Within r²SCAN, CaBi3O6 (space group R-3) is found to have a ρ × λ (worst axis) of 150 ×10⁻¹⁶ Ω m².